Computed values

crystal	space group	method	result
Ba$_{2}$Zn$_{3}$Si$_{4}$	C2/m, monoclinic	DFT (r2SCAN)	interband contribution to ε$_{2}$ at 0.5 eV 42; interband contribution to ε$_{2}$ at 0.75 eV 23; interband contribution to ε$_{2}$ at 1 eV 20; interband contribution to ε$_{2}$ at 1.25 eV 21; interband contribution to ε$_{2}$ at 1.5 eV 22; interband contribution to ε$_{2}$ at 2 eV 19
monolayer WSi$_{2}$N$_{4}$ supported on Ru(10-11)	-	r²SCAN+rVV10	work of separation without relaxation 0.614 J/m²; vertical separation d$_{z}$ at the interface 2.59 angstrom; WF of the contact 5.10 eV; E$_{vac}$(with sheet) − E$_{vac}$(without sheet) -1.62 eV